DFT results

Crystal	Space group	Method	Remark	Bulk over shear modulus	Longitudinal sound speed [km/s]	Transverse sound speed [km/s]	Mean sound speed [km/s]	Debye temperature [K]	Minimum lattice thermal conductivity [W/(m K)]
calcium yttrium ruthenium oxide (Ca2YRuO6)	P21/c	r2SCAN meta-GGA	-	2.03	7.28	3.97	4.43	565	1.6
intermetallic Pd2Au3	Cmcm	r2SCAN meta-GGA	metallic, and in good metals electrons carry most of the heat	4.14	3.66	1.56	1.77	207	0.58
Ba12Cl5F19	P-62m	r2SCAN meta-GGA	-	2.54	4.14	2.10	2.36	257	0.62
YAuGa2	Cmcm	r2SCAN meta-GGA	metallic, and in good metals electrons carry most of the heat	2.14	4.19	2.25	2.51	280	0.68
Pd4Au3Ga	I4/mmm	r2SCAN meta-GGA	metallic, and in good metals electrons carry most of the heat	4.18	3.92	1.67	1.89	224	0.64
AgIBr	P-1	r²SCAN+rVV10	-	3.63	2.18	0.98	1.10	105	0.24
zinc indium sulfide (Zn3In2S6)	P3m1	r²SCAN+rVV10	-	2.66	4.82	2.41	2.71	291	0.70
HfVFe4	F-43m	r2SCAN meta-GGA	metallic, and in good metals electrons carry most of the heat	1.87	5.28	2.95	3.28	409	1.1
Sc3Pt3CuGe2	P-62m	r2SCAN meta-GGA	metallic, and in good metals electrons carry most of the heat	2.24	4.90	2.59	2.90	338	0.86
intermetallic LaZn12	I4/mmm	r2SCAN meta-GGA	metallic, and in good metals electrons carry most of the heat	1.49	4.73	2.82	3.12	370	0.92
thulium sulfide (Tm10S19)	P42/n	r2SCAN meta-GGA	-	1.75	4.97	2.83	3.15	348	0.82
intermetallic BaGaBi2	C2/c	r²SCAN+rVV10	metallic, and in good metals electrons carry most of the heat	2.06	2.63	1.43	1.59	148	0.30